DFT results

Compound & Symmetry & Method & Result \\
\hline
Zr9Nb4O3 & P63/mmc & r2SCAN & unscreened plasma energy of free electrons 2.04 eV; least unscreened plasma energy over polarisations 1.94 eV; lowest plasmon 17.73 eV; plasmonic quality −ε1/ε2 at 633 nm 0.07; sunlight absorbed by an opaque piece 40 %; daylight through a 10 nm film 19 % \\
Zn$_{3}$Au$_{2}$Ca & P6/mmm & r2SCAN & unscreened plasma energy of free electrons 5.14 eV; least unscreened plasma energy over polarisations 4.24 eV; lowest plasmon 4.22 eV; width of clear window above plasmon 0.00 eV; plasmonic quality −ε1/ε2 at 633 nm 2.0; sunlight absorbed by an opaque piece 19 % \\